Calculated properties

Crystal	Space group	Case	Method	Wavenumber below which modes carry 50% of the heat in a polycrystal with 100 nm grains [cm-1]	Wavenumber below which modes carry 90% of the heat in a polycrystal with 100 nm grains [cm-1]
barium cobalt ruthenium oxide Ba3Co2RuO9	Cm, monoclinic	temp. 300 K	r²SCAN+U	75	262
Cu3GeO10P2	P21/m, monoclinic	temp. 300 K	r2SCAN meta-GGA	68	243
strontium magnesium cobalt fluoride SrMgCoF6	P-31c, trigonal	temp. 300 K	r²SCAN+U	64	164
strontium orthosilicate	Fddd, orthorhombic	temp. 300 K	r2SCAN meta-GGA	72	167
Bi2MgTiO6	R3	at 300 K	r2SCAN meta-GGA	51	242
BaSrS2	R-3m	at 300 K	r²SCAN+rVV10	70	138
AgSbTeO6	P-31c	at 600 K	r2SCAN meta-GGA	136	325
CrKP2S7	C2, monoclinic	temp. 300 K	r2SCAN meta-GGA	67	262
La3Cu3Sb4	I-43d	at 300 K	r2SCAN meta-GGA	59	124
Sr2GeAsN	P21/m, monoclinic	temp. 300 K	r2SCAN meta-GGA	62	144